Within r2SCAN+U, rhombohedral AgNiF3 (R-3) is found to have a unit-cell volume (hexagonal axes, Z = 6) of 403.8 Å³. huntite-type YAl3(BO3)4 was studied in r2SCANh, where its cell volume V (hexagonal axes, Z = 3) equals 535.8 Å³. Within GFN1-xTB (tight binding), In2Al2PAs3 (P3m1) is found to have a cell volume V of 193.8 Å³, a number of formula units Z of 1 and a volume per atom of 24.22 Å³. Within PBEsol, Fe2Pd2Ni3 (C2/m) is found to have a unit-cell volume of 167.8 Å³ and a number of formula units Z of 2. Within rVV10, tetragonal YOI (P4/nmm) is found to have a unit cell volume of 144.5 Å³ and a number of formula units Z of 2. beta-NiAl was studied in CHGNet 0.3.0 (machine-learned potential), where its unit cell volume equals 24.05 Å³, its number of formula units Z equals 1 and its volume per atom equals 12.02 Å³. Within optB88-vdW, Pt4SiP (R-3m) is found to have a unit-cell volume (hexagonal axes) of 288.2 Å³ and a number of formula units Z of 3. cubic RuSi (Fm-3m) was studied in PET-OMAD-S (machine-learned potential), where its volume of the unit cell equals 111.8 Å³, its number of formula units Z equals 4 and its volume per atom equals 13.97 Å³. triclinic TlTaF8 (P-1) was studied in r2SCAN, where its cell volume equals 360.6 Å³ and its number of formula units Z equals 2. triclinic NiSe2I2Br4 (P-1) was studied in r2SCAN+rVV10, where its unit-cell volume equals 288.4 Å³ and its number of formula units Z equals 1. orthorhombic CdMg2ZnO4 (Amm2) was studied in PET-OMAD-S (machine-learned potential), where its cell volume equals 215.4 Å³ and its number of formula units Z equals 2. Lu (P63/mmc) was studied in PBEsol, where its unit cell volume equals 55.01 Å³ and its number of atoms in the cell equals 2. tetragonal RuIn3 (P42/mnm) was studied in PBE, where its unit cell volume equals 369.9 Å³ and its number of formula units Z equals 4. Within MACE-MPA-0 (machine-learned potential), triclinic ordered CsVTe0.5S0.5Se2 (P1) is found to have a cell volume of 338.0 Å³ and a number of atoms in the cell of 10. Within PBE+U, monoclinic Sr3MnO4F (Cc) is found to have a volume of the conventional unit cell of 553.7 Å³ and a number of atoms in the cell of 36. orthorhombic Ac2S3 (Pnma) was studied in r2SCAN, where its conventional cell volume equals 558.8 Å³ and its number of atoms in the cell equals 20. trigonal In2Ge2O5 (P-3m1) was studied in rev-vdW-DF2, where its volume of the unit cell equals 122.8 Å³ and its number of formula units Z equals 1. tetragonal Hf2NiPt9 (P4/mmm) was studied in r2SCAN, where its volume of the unit cell (12 atoms) equals 186.7 Å³. orthorhombic TlTa2S4 (Pmc21) was studied in r2SCAN, where its volume of the unit cell (Z = 2) equals 317.8 Å³. hexagonal Ga2AlP3 (P63mc) was studied in r2SCAN, where its unit cell volume equals 244.0 Å³, its number of atoms in the cell equals 12 and its volume per atom equals 20.33 Å³. monoclinic CaSn2CdO4 (Pm) was studied in LDA, where its conventional cell volume (Z = 1) equals 139.0 Å³ and its volume per atom equals 17.38 Å³. Within HSE06, tetragonal WIr2Co (I4/mmm) is found to have a cell volume V of 111.2 Å³ and a number of formula units Z of 2. hexagonal Ca6Cu6As3PSb2 (P-6) was studied in PBEsol, where its cell volume equals 340.6 Å³ and its number of formula units Z equals 1. rhombohedral Hf5C3P2 (R-3m) was studied in PET-OMAD-S (machine-learned potential), where its unit cell volume (hexagonal axes, 30 atoms) equals 427.7 Å³.